DFT results

r2SCAN run on LiP3H2 (Pna2_1, #33) finished: volume of the conventional unit cell (24 atoms) = 403.9 Å³